Sr$_{3}$In$_{3}$Ge$_{2}$NbO$_{14}$ [P321]
functional: r2SCAN
conventional cell volume (23 atoms): 342.2 Å³
volume per atom: 14.88 Å³

BiAs3Te6 [R3m]
functional: HSE06+D3
unit cell volume (hexagonal axes): 823.8 Å³
number of formula units Z: 3

TlSbS3 [Cmc21]
functional: HSE06+D3(BJ)
cell volume (20 atoms): 460.7 Å³
volume per atom: 23.03 Å³

CrSbO$_{4}$ (chromium antimonate) [Cmmm]
functional: CHGNet 0.3.0 (machine-learned potential)
cell volume (Z = 2): 135.5 Å³

SrVP$_{2}$O$_{8}$ [C2/m]
functional: PBEsol
volume of the unit cell: 302.2 Å³
number of formula units Z: 2

Ti6PdSn [Pm-3]
functional: PBEsol
unit cell volume (Z = 1): 131.1 Å³

BaInFeF6 [P3m1]
functional: r2SCAN-L
unit-cell volume: 133.1 Å³
number of formula units Z: 1

TaVAsP [Imm2]
functional: r2SCAN
unit cell volume (8 atoms): 122.5 Å³
volume per atom: 15.31 Å³

TiGe [P2$_{1}$3]
functional: r2SCAN+rVV10
unit-cell volume: 129.1 Å³
number of atoms in the cell: 8

IrAlSi [C2/m]
functional: r2SCAN
cell volume V: 175.7 Å³
number of atoms in the cell: 12

NaGaSe2 [I-42d]
functional: r2SCANh
unit cell volume (Z = 4): 419.2 Å³

HfFe$_{2}$Pd$_{9}$ [P$\bar{3}$m1]
functional: PBEsol
remark: not the ground state
volume of the unit cell (Z = 1): 174.8 Å³